Calculations on RhAgCu<sub>2</sub> [P4/mmm] with r2SCAN yield a cell volume of 53.63 Å³ and a number of formula units Z of 1.
Calculations on CaTb<sub>2</sub>S<sub>4</sub> [I-42d] with r2SCAN yield a unit cell volume (Z = 4) of 591.1 Å³.
With LDA, we obtain for SnGe [F-43m] a unit cell volume of 218.0 Å³ and a number of formula units Z of 4.
Calculations on Cd<sub>5</sub>HgSe<sub>4</sub>Te<sub>2</sub> [P3m1] with SevenNet-0 (machine-learned potential) yield a unit-cell volume of 385.9 Å³ and a number of formula units Z of 1.
With SevenNet-l3i5 (machine-learned potential), we obtain for VCo<sub>5</sub>Ga<sub>6</sub> [Immm] a cell volume V of 295.6 Å³ and a number of atoms in the cell of 24.
Calculations on NbCu<sub>4</sub> [I4/m] with PBEsol yield a cell volume of 126.5 Å³ and a number of formula units Z of 2.
Calculations on ScAgCr2O8 [I-4m2] with PBEsol yield a unit cell volume (24 atoms) of 291.9 Å³.
Calculations on In3PAsSb [Imm2] with PBEsol yield a volume of the unit cell of 351.1 Å³ and a number of formula units Z of 2.
Calculations on germanium dichloride [Pnma] with r2SCAN+D3(BJ)-ATM yield a unit cell volume of 357.4 Å³, a number of atoms in the cell of 12 and a volume per atom of 29.79 Å³.
Calculations on tetragonal DyNi2Ge2 [I4/mmm] with r2SCAN yield a cell volume V (Z = 2) of 158.0 Å³.
With LDA, we obtain for RuPdNiSi<sub>6</sub> [P3m1] a unit cell volume (9 atoms) of 128.3 Å³.
With MACE-MPA-0+D3(BJ) (machine-learned potential), we obtain for alpha-bismuth(III) selenide a volume of the unit cell (hexagonal axes, 15 atoms) of 424.3 Å³.
Calculations on zinc germanium nitride [R3m] with r2SCAN yield a cell volume (hexagonal axes) of 138.9 Å³ and a number of atoms in the cell of 12.
Calculations on theta-Al2O3 [C2/m] with WC yield a unit cell volume (Z = 4) of 189.6 Å³.
With PBEsol, we obtain for WAg<sub>7</sub> [I4/mmm] a conventional cell volume (Z = 2) of 263.7 Å³.
With r2SCAN, we obtain for Ca<sub>3</sub>Pt [P6<sub>3</sub>22] a cell volume (8 atoms) of 277.2 Å³.
With r2SCAN, we obtain for vanadium diboride [P6<sub>3</sub>/mmc] a unit cell volume (12 atoms) of 99.36 Å³.
With LDA, we obtain for Hf8GeTe7Se32 [C2/m] a unit cell volume of 2363 Å³ and a number of formula units Z of 2.
With r2SCAN+D3(BJ), we obtain for C<sub>9</sub>H<sub>7</sub>N<sub>3</sub> [P-1] a unit-cell volume of 388.4 Å³ and a number of atoms in the cell of 38.
Calculations on Sc<sub>3</sub>Te<sub>2</sub>Se [C2/m] with r2SCAN+rVV10 yield a cell volume V of 562.8 Å³ and a number of formula units Z of 4.
With SOGGA, we obtain for HfGe2 [Fddd] a volume of the unit cell of 407.9 Å³ and a number of formula units Z of 8.
Calculations on Cr4Mg [I4/m] with MACE-MPA-0 (machine-learned potential) yield a cell volume (Z = 2) of 130.6 Å³ and a volume per atom of 13.06 Å³.
Calculations on Ta2AlCo5 [C222] with MACE-MPA-0 (machine-learned potential) yield a unit cell volume of 203.0 Å³, a number of atoms in the cell of 16 and a volume per atom of 12.69 Å³.
With r2SCAN, we obtain for Ge<sub>3</sub>SeTe<sub>2</sub> [C2/m] a unit-cell volume (Z = 4) of 602.0 Å³.
Calculations on PbBi<sub>2</sub>HfO<sub>6</sub> [R3] with PBEsol yield a cell volume V (hexagonal axes) of 464.9 Å³ and a number of atoms in the cell of 30.
With PET-MAD-S 1.6+D3(BJ) (machine-learned potential), we obtain for Cd<sub>4</sub>MgS<sub>5</sub> [I-4m2] a cell volume (20 atoms) of 488.3 Å³ and a volume per atom of 24.42 Å³.
With PBEsol, we obtain for InScO<sub>3</sub> [R32] a unit cell volume (hexagonal axes) of 364.9 Å³ and a number of formula units Z of 6.
Calculations on Cs<sub>2</sub>VAs<sub>2</sub> [Ibam] with r2SCAN+rVV10 yield a conventional cell volume (20 atoms) of 705.0 Å³.
Calculations on CsBaTaS<sub>4</sub> [P2<sub>1</sub>/m] with r2SCAN+rVV10 yield a unit cell volume of 451.6 Å³, a number of formula units Z of 2 and a volume per atom of 32.26 Å³.
Calculations on BaLaRh<sub>2</sub>Ge<sub>2</sub> [P4mm] with PET-OMAD-S (machine-learned potential) yield a volume of the conventional unit cell (6 atoms) of 146.1 Å³ and a volume per atom of 24.35 Å³.
With r2SCAN, we obtain for Na<sub>3</sub>Cr<sub>3</sub>GeSe<sub>8</sub> [R-3m] a unit-cell volume (hexagonal axes) of 988.2 Å³ and a number of atoms in the cell of 45.
Calculations on Cu<sub>2</sub>TeI<sub>6</sub> [R-3] with LDA yield a conventional cell volume (hexagonal axes, 27 atoms) of 879.7 Å³.